crystal; symmetry; system; theory; remark; result
ordered Mg0.5Zn0.5O; P3m1; V_Mg; r2SCAN with HSE06 band edges; -; "zero phonon line (electron capture at charge -1) 1.33 eV; relaxation energy (electron capture at charge -1) 0.75 eV; mean phonon energy (electron capture at charge -1) 60 meV; lower bound on the Huang Rhys factor (electron capture at charge -1) 12.6; classical barrier to nonradiative capture (electron capture at charge -1) 0.11 eV; emission peak if radiative (electron capture at charge -1) 0.58 eV"
Mg3WO6 (magnesium tungsten oxide); R-3, no. 148; Sm at the Mg position; r2SCAN with HSE06 band edges; further charges may be stable; "zero phonon line (hole capture at charge 0) 3.61 eV; relaxation energy (hole capture at charge 0) 0.98 eV; mean phonon energy (hole capture at charge 0) 80 meV; lower bound on the Huang Rhys factor (hole capture at charge 0) 12.3; classical barrier to nonradiative capture (hole capture at charge 0) 1.75 eV; emission peak if radiative (hole capture at charge 0) 2.63 eV"
tetragonal YNbO4; I41/a; Nb on Y's site; r2SCAN with HSE06 band edges; further charges may be stable; "zero phonon line (hole capture at charge +1) 3.47 eV; relaxation energy (hole capture at charge +1) 0.84 eV; mean phonon energy (hole capture at charge +1) 78 meV; lower bound on the Huang Rhys factor (hole capture at charge +1) 10.8; classical barrier to nonradiative capture (hole capture at charge +1) 2.06 eV; emission peak if radiative (hole capture at charge +1) 2.63 eV"
Al2(CN2)3; R-3c; interstitial H; r2SCAN with HSE06 band edges; -; "zero phonon line (hole capture at charge -1) 2.13 eV; relaxation energy (hole capture at charge -1) 1.12 eV; emission peak if radiative (hole capture at charge -1) 1.01 eV; emission width at 300 K (hole capture at charge -1) 0.67 eV"
thorium selenide (Th2Se5); Pbcn; H_i; r2SCAN with HSE06 band edges; -; "zero phonon line (electron capture at charge 0) 0.84 eV; relaxation energy (electron capture at charge 0) 0.90 eV"
Sr2YSbO6; P2_1/c; F_O, 4e (0.19, 0.02, 0.27); r2SCAN with HSE06 band edges; -; "zero phonon line (hole capture at charge -1) 4.02 eV; relaxation energy (hole capture at charge -1) 1.39 eV; mean phonon energy (hole capture at charge -1) 60 meV; lower bound on the Huang Rhys factor (hole capture at charge -1) 23.1; classical barrier to nonradiative capture (hole capture at charge -1) 1.23 eV; emission peak if radiative (hole capture at charge -1) 2.62 eV"
wurtzite zinc oxide; P6_3mc; Ag_Zn; HSE06; -; "zero phonon line (electron capture at charge 0) 1.39 eV; relaxation energy (electron capture at charge 0) 0.77 eV; mean phonon energy (electron capture at charge 0) 61 meV; lower bound on the Huang Rhys factor (electron capture at charge 0) 12.6; classical barrier to nonradiative capture (electron capture at charge 0) 0.13 eV; emission peak if radiative (electron capture at charge 0) 0.63 eV"
alpha-GaPO4; P3121; Cl on O's site, site 6c at 0.13 0.73 0.8; r2SCAN with HSE06 band edges; -; "zero phonon line (hole capture at charge -1) 4.47 eV; relaxation energy (hole capture at charge -1) 2.64 eV; mean phonon energy (hole capture at charge -1) 39 meV; classical barrier to nonradiative capture (hole capture at charge -1) 0.32 eV; emission peak if radiative (hole capture at charge -1) 1.83 eV; emission width at 300 K (hole capture at charge -1) 0.94 eV"